According to DFT-PBE, NaAgBr2 (R-3m) has a conventional cell volume (hexagonal axes, Z = 3) of 314.9 Å³.

At the PBEsol+D4 level, ordered Cs0.5Rb0.5AgS (P4mm) shows a conventional cell volume (6 atoms) of 148.9 Å³ and a volume per atom of 24.82 Å³.

According to r2SCANh, BeO6V2 (P-1) has a conventional cell volume (18 atoms) of 269.1 Å³.

According to SevenNet-l3i5 (machine-learned potential), Se2Te3Zn5 (Imm2) has a conventional cell volume of 542.2 Å³ and a number of formula units Z of 2.